First-principles data

formula; space group; case; measured; theory; remark; result
Hg0.0625Cd0.9375S/AlAs0.375Sb0.625 on InP(110); -; -; -; HSE06 with spin–orbit coupling; -; "valence band lineup (first layer measured from the second layer) -1.633 eV; calculated energy gap of the first layer 1.957 eV; calculated energy gap of the second layer 1.280 eV"
lithium gallium aluminum oxide Li4GaAl3O8; R-3m, No. 166; -; -; DFT (r2SCAN); -; average electron effective mass 0.54 m_0
Cs3Ag2ScCl8; P-3m1; -; -; r2SCAN+rVV10; -; atomic volume 31.5 Å³ per atom
C22H8S6; P-1, No. 2; at 1 GPa; -; r2SCAN+D3(BJ); -; "maximum distance from H to its first-shell neighbors 1.082 angstrom; ΔV/V_0 -6.069 %"
1T-TaS2; -; -; -; rev-vdW-DF2; -; lowest Γ-point phonon frequency excluding acoustic modes (imaginary reported as negative) 222.2 cm⁻¹
hexagonal ZnIn2S4; P63mc, No. 186; -; ZnIn2S4 (layered hexagonal): density 4.38 g/cm³; r2SCAN+rVV10; -; "G 20.8 GPa; Young's modulus of elasticity 55.1 GPa; Poisson's ratio (μ) 0.32; density 4.42 g cm⁻³; hydrostatic bulk modulus 49.2 GPa; universal elastic anisotropy index 1.2"
intermetallic LaMgAu4Zn2; R-3m, No. 166; -; -; DFT (r2SCAN); -; "average QTAIM charge of La 1.71 e; average QTAIM charge of Mg 1.63 e; average QTAIM charge of Au -1.05 e; average QTAIM charge of Zn 0.42 e"
MgV4O9; P4/n; -; -; r2SCAN+U; -; "zz component of the Mg electric-field-gradient tensor in its principal axis system 0.72 ×10²¹ V/m²; asymmetry parameter of the electric field gradient at Mg 0.00; absolute value of eQV_zz/h at the magnesium nucleus 3.45 MHz; highest nuclear quadrupole resonance frequency of magnesium 1.04 MHz; zz component of the V electric-field-gradient tensor in its principal axis system 6.88 ×10²¹ V/m²; asymmetry parameter of the electric field gradient at V 0.50"
scotlandite (PbSO3); -; +1.2% shear strain between [010] and [100]; -; DFT (r2SCAN); -; average electron effective mass 0.69 m_0
intermetallic Y3Pt2AgIn3; P-62m, No. 189; -; -; DFT (r2SCAN); -; (ρλ)_max (worst transport axis) 31.3 ×10⁻¹⁶ Ω m²
TiSnS2Se2; Imm2; -; -; TM; -; density of states within about 0.4 eV of the Fermi energy 0.241 states/eV per atom
BaAuSn2Ge; I4mm; -; -; DFT (r2SCAN); -; "spectral position of the reflectivity minimum 690 nm; dip reflectivity R_dip 56 %"
lanthanum telluride LaTe; P63/mmc, No. 194; -; -; r2SCAN+rVV10; -; minimum lanthanum–tellurium bond distance d_min 3.26 angstrom
rhenium ruthenium zinc phosphide Re2RuZn2P3; P3m1, No. 156; -; -; r2SCAN+rVV10; -; net magnetization 0.00 μ_B/atom
BiMnSiO5; C2/c; -; -; DFT (r2SCAN); -; "density 6.47 g cm⁻³; cohesive energy 5.25 eV/atom"
CaNiPdGeSi; P4/nmm, No. 129; 1 + 1 superlattice; -; MS-PBEl; doubtful: it includes the strain energy of another functional's geometry; E_f -0.65 eV/atom
CrC4; Pnnm; on the lattice of CrB4; -; PBEsol+SOC; -; density of states within about 0.4 eV of the Fermi energy 0.401 states/eV per atom
WHf2S2Se4; C2, No. 5; -; -; r2SCAN+rVV10; -; mean W-site bond distance (CN = 6) 2.529 angstrom
intermetallic Y2MgAu3; P-3m1, No. 164; -; -; DFT (r2SCAN); -; atomic volume 21.5 Å³ per atom
MgFe2I8; C2/m; -; -; r2SCAN+U+rVV10; -; "calculated smallest direct gap 1.43 eV; calculated E_g^SOC 1.20 eV"
amorphous Ni34Zr25Ti24P17; -; -; -; DFT (r2SCAN); a learned potential made the glass; "density 6.460 g cm⁻³; energy of formation -0.635 eV/atom"
erbium iron carbide Er3Fe2C3; Pnma, No. 62; (102) face; -; DFT (r2SCAN); -; surface formation energy 1.41 J m⁻²
C14H14Br4O5; P-1, No. 2; -; -; r2SCAN+rVV10; -; "hull distance 236 meV per atom; cohesive energy 4.65 eV/atom; density 2.31 g cm⁻³"
titanium vanadium oxide Ti2V4O9; P-3c1, No. 165; at 300 K; -; r2SCAN+U; -; "phononic part of the thermal conductivity 15 W/(m K); monoisotopic lattice thermal conductivity 15 W/(m K); lattice thermal conductivity κ_L for 100 nm grains 8.5 W/(m K); thermal diffusivity of the lattice 5.0 mm²/s; volumetric specific heat at constant volume 3.02 MJ/(m³ K); anharmonic phonon line width in % of frequency (heat-capacity-weighted average) 1.0"